Computed values

In₅Mg₃TlTe₁₂ (space group I4̄, No. 82) / r²SCAN+rVV10 / unit cell volume 1484 Å³ / number of formula units Z 2
Al₃ScN₄ (space group Pm, No. 6) / r²SCAN+rVV10 / unit cell volume 90.16 Å³ / number of formula units Z 1 / volume per atom 11.27 Å³
V(OH)Cl·2H₂O (space group Cm, No. 8) / r²SCAN+rVV10 / cell volume V 188.8 Å³ / number of atoms in the cell 20
BaFe2SnO6 (space group P4/mmm) / PBEsol / volume of the unit cell 112.2 Å³ / number of atoms in the cell 10 / volume per atom 11.22 Å³
GaSrAsO (space group P6₃mc, No. 186) / r²SCAN+rVV10 / cell volume 163.7 Å³ / number of atoms in the cell 8
Sr₁₀Si₁₀O (space group Immm, No. 71) / r²SCAN / volume of the unit cell (42 atoms) 1113 Å³ / volume per atom 26.51 Å³
GaInSTe (space group P3̄m1, No. 164) / r²SCAN+D3(BJ) / unit cell volume 224.8 Å³ / number of formula units Z 2
Mn₂STe (space group I4̄2d, No. 122) / MACE-MPA-0 (machine-learned potential) (remark: not the ground state) / cell volume V 437.6 Å³ / number of formula units Z 4
NiCr₂Ti₃P₆O₂₄ (space group P1, No. 1) / r²SCAN+U / conventional cell volume 441.0 Å³ / number of formula units Z 1
CaNi2GeSi (space group I4mm) / r²SCAN / unit cell volume (10 atoms) 157.2 Å³ / volume per atom 15.72 Å³
SnCo₃Ti₂ (space group P3̄m1, No. 164) / r²SCAN / unit cell volume 164.9 Å³ / number of atoms in the cell 12
BiPb (space group P6̄m2, No. 187) / LAK / conventional cell volume 69.76 Å³ / number of formula units Z 1 / volume per atom 34.88 Å³